| Compound | Theory | Remark | Result |
|---|---|---|---|
| ZnCdTe (31.25% Zn)/CdSeTe (62.5% Te) interface, strained to CdTe (001) | HSE06 + spin-orbit coupling | - | conduction-band offset (CdSe0.375Te0.625 minus Zn0.3125Cd0.6875Te) -0.385 eV; valence-band offset (Zn0.3125Cd0.6875Te minus CdSe0.375Te0.625) 0.158 eV; calculated Eg(Zn0.3125Cd0.6875Te) 1.288 eV; calculated Eg(CdSe0.375Te0.625) 1.061 eV |
| Si0.46875Ge0.53125/Si0.15625Ge0.84375 on Si0.25Ge0.75(001) | HSE06 + spin-orbit coupling | - | conduction-band offset (Si0.15625Ge0.84375 minus Si0.46875Ge0.53125) 0.296 eV; valence-band offset (Si0.46875Ge0.53125 minus Si0.15625Ge0.84375) -0.233 eV; calculated Eg(Si0.46875Ge0.53125) 0.836 eV; calculated Eg(Si0.15625Ge0.84375) 0.899 eV |
| In0.1875Al0.5625Ga0.25As0.9375Sb0.0625/Ge interface, strained to Ge (110) | HSE06 + spin-orbit coupling | this method failed a lab check: barrier for electrons | conduction-band offset (Ge minus In0.1875Al0.5625Ga0.25As0.9375Sb0.0625) -0.138 eV |
| Al0.8125Ga0.1875As0.0625Sb0.9375/AlGaSb (12.5% Al) interface, strained to GaSb (110) | HSE06 + spin-orbit coupling | - | conduction-band offset (Al0.125Ga0.875Sb minus Al0.8125Ga0.1875As0.0625Sb0.9375) -0.365 eV; valence-band offset (Al0.8125Ga0.1875As0.0625Sb0.9375 minus Al0.125Ga0.875Sb) -0.346 eV; calculated Eg(Al0.8125Ga0.1875As0.0625Sb0.9375) 1.424 eV; calculated Eg(Al0.125Ga0.875Sb) 0.714 eV |
| InGaSb (31.25% In)/In0.3125Al0.6875As0.125Sb0.875 interface, strained to AlSb (110) | HSE06 + spin-orbit coupling | - | conduction-band offset (In0.3125Al0.6875As0.125Sb0.875 minus In0.3125Ga0.6875Sb) 0.597 eV; valence-band offset (In0.3125Ga0.6875Sb minus In0.3125Al0.6875As0.125Sb0.875) 0.396 eV; calculated Eg(In0.3125Ga0.6875Sb) 0.331 eV; calculated Eg(In0.3125Al0.6875As0.125Sb0.875) 1.324 eV |
| In0.5625Al0.1875Ga0.25As/InAlAs (37.5% In) interface, strained to InP (001) | HSE06 + spin-orbit coupling | - | conduction-band offset (In0.375Al0.625As minus In0.5625Al0.1875Ga0.25As) 0.539 eV; valence-band offset (In0.5625Al0.1875Ga0.25As minus In0.375Al0.625As) 0.190 eV; calculated Eg(In0.5625Al0.1875Ga0.25As) 0.882 eV; calculated Eg(In0.375Al0.625As) 1.611 eV |
| Al0.9375Ga0.0625As0.6875P0.3125/In0.125Al0.3125Ga0.5625P on GaAs(001) | HSE06 + spin-orbit coupling | - | conduction-band offset (In0.125Al0.3125Ga0.5625P minus Al0.9375Ga0.0625As0.6875P0.3125) 0.069 eV; valence-band offset (Al0.9375Ga0.0625As0.6875P0.3125 minus In0.125Al0.3125Ga0.5625P) -0.126 eV; calculated Eg(Al0.9375Ga0.0625As0.6875P0.3125) 1.924 eV; calculated Eg(In0.125Al0.3125Ga0.5625P) 1.866 eV |
| PbHfO3/SrZr0.5Hf0.5O3 interface, strained to SrZr0.5Hf0.5O3 (001) | a dielectric-dependent hybrid + spin-orbit coupling | this method failed a lab check: barrier for electrons | conduction-band offset (SrZr0.5Hf0.5O3 minus PbHfO3) 1.309 eV |
| AlGaN (68.75% Al)/AlGaN (50% Al) interface, strained to AlN (0001) | HSE06 + spin-orbit coupling | - | conduction-band offset (Al0.5Ga0.5N minus Al0.6875Ga0.3125N) -0.268 eV; calculated Eg(Al0.6875Ga0.3125N) 4.797 eV; calculated Eg(Al0.5Ga0.5N) 4.367 eV |
| AlSb/AlGaSb (12.5% Al) interface, strained to GaSb (001) | HSE06 + spin-orbit coupling | - | conduction-band offset (Al0.125Ga0.875Sb minus AlSb) -0.352 eV; valence-band offset (AlSb minus Al0.125Ga0.875Sb) -0.387 eV; calculated Eg(AlSb) 1.46 eV; calculated Eg(Al0.125Ga0.875Sb) 0.716 eV |
| CdTe/CdMgTe (56.25% Cd) interface, strained to CdTe (001) | HSE06 + spin-orbit coupling | - | conduction-band offset (Cd0.5625Mg0.4375Te minus CdTe) 0.397 eV; valence-band offset (CdTe minus Cd0.5625Mg0.4375Te) 0.277 eV; calculated Eg(CdTe) 1.266 eV; calculated Eg(Cd0.5625Mg0.4375Te) 1.941 eV |
| InAs/InAsP (87.5% P) interface, strained to InP (001) | HSE06 + spin-orbit coupling | - | conduction-band offset (InAs0.125P0.875 minus InAs) 0.415 eV; valence-band offset (InAs minus InAs0.125P0.875) 0.501 eV; calculated Eg(InAs) 0.319 eV; calculated Eg(InAs0.125P0.875) 1.23 eV |